First-principles data

Within DFT-r2SCAN, Sn2Pt2VSc [Pmn21, No. 31] is found to have a magnetization M of 0.00 Bohr magnetons per atom.
Sr2Nd2O5 [Cmcm] was studied in DFT-r2SCAN (remark: 4f moments left out), where its magnetization M equals 0.00 Bohr magnetons per atom.
Within r2SCAN+rVV10, RuNbInS5 [P1, No. 1] is found to have a magnetization M of 0.00 Bohr magnetons per atom.
Within MS1, FeIr4Ni4 [I4/mmm] is found to have a magnetization M of 0.60 Bohr magnetons per atom.
Mo4UNa4O16 [I41/a, No. 88] was studied in r2SCAN+U, where its magnetization M equals 0.08 Bohr magnetons per atom.
Within DFT-r2SCAN, Fe7CoAlSn [R3m] is found to have a magnetization M of 1.94 Bohr magnetons per atom.
Within DFT-r2SCAN, FeSiB [C2/m, No. 12] is found to have a magnetization M of 0.00 Bohr magnetons per atom.
GaV3O6 [R3, No. 146] (same cell size and shape as ScV3O6) was studied in DFT-PBEsol, where its magnetization M equals 0.60 Bohr magnetons per atom.
Pu2CeRb3Te6 [C2/m, No. 12] was studied in r2SCAN+rVV10, where its magnetization M equals 0.00 Bohr magnetons per atom.
Ba6Ag2Zn [Immm] was studied in DFT-r2SCAN, where its magnetization M equals 0.01 Bohr magnetons per atom.
Sc2ZnN [P63/mmc] was studied in DFT-PBEsol, where its magnetization M equals 0.00 Bohr magnetons per atom.
In the lab, unstrained Ni3Mn (Cu3Au(L1_2) type, ordered, Pm-3m) shows a saturation moment per atom of 1.1 μB (extrapolated to 0 K, highest reported value). Within TPSS, L12 Ni3Mn (-2% [110] uniaxial strain) is found to have a magnetization M of 1.26 Bohr magnetons per atom.
La3O2Se2 [C2/m] was studied in DFT-r2SCAN, where its magnetization M equals 0.10 Bohr magnetons per atom.
TlBa2 [I4/mmm, No. 139] was studied in optB86b-vdW, where its magnetization M equals 0.00 Bohr magnetons per atom.
Within r2SCAN+U+rVV10, Cr3SBr7 [P3m1, No. 156] is found to have a magnetization M of 0.82 Bohr magnetons per atom.
Co2Mn13 [C2/m, No. 12] was studied in DFT-PBEsol (remark: doubtful), where its magnetization M equals 0.15 Bohr magnetons per atom.
Co4N [Pm-3m, No. 221] ((001) in-plane biaxial strain of +2.25%, no out-of-plane cell relaxation) was studied in PBEsol+SOC, where its magnetization M equals 1.26 Bohr magnetons per atom.
Within DFT-r2SCAN, MnPd8 [I4/mmm, No. 139] (ferromagnetically ordered) is found to have a magnetization M of 0.75 Bohr magnetons per atom.
Within r2SCAN+rVV10, ZrInSbO6 [Pnc2, No. 30] is found to have a magnetization M of 0.00 Bohr magnetons per atom.
Au3Pd3Fe2 [Pmmm, No. 47] was studied in DFT-r2SCAN, where its magnetization M equals 0.00 Bohr magnetons per atom.
AlWB [Cmcm, No. 63] was studied in DFT-r2SCAN, where its magnetization M equals 0.00 Bohr magnetons per atom.
Y4FeGe8 [Pmm2] was studied in DFT-r2SCAN, where its magnetization M equals 0.00 Bohr magnetons per atom.
Within r2SCANh, MoCdF6 [R-3, No. 148] is found to have a magnetization M of 0.25 Bohr magnetons per atom.
AlCdAgTe3 [Cm, No. 8] was studied in r2SCAN+rVV10, where its magnetization M equals 0.00 Bohr magnetons per atom.
Within r2SCAN+U, FeNiCs2O4 [R-3, No. 148] is found to have a magnetization M of 0.00 Bohr magnetons per atom.
ReLaBa2O6 [Fm-3m, No. 225] was studied in DFT-r2SCAN, where its magnetization M equals 0.20 Bohr magnetons per atom.
Within DFT-r2SCAN, InV8Nb3 [P3m1, No. 156] is found to have a magnetization M of 0.00 Bohr magnetons per atom.
HfSiO4 [I41/amd] was studied in PBE0, where its magnetization M equals 0.00 Bohr magnetons per atom.
Within DFT-r2SCAN, SrGa2GeN4 [Pc] is found to have a magnetization M of 0.00 Bohr magnetons per atom.
Within rev-vdW-DF2, SrRuFeO6 [P-31m] (remark: not the ground state) is found to have a magnetization M of 0.31 Bohr magnetons per atom.
Within HSE06+D3, BeCdTe2 [I-42d, No. 122] is found to have a magnetization M of 0.00 Bohr magnetons per atom.
BeTiSi [Imma, No. 74] was studied in DFT-r2SCAN, where its magnetization M equals 0.00 Bohr magnetons per atom.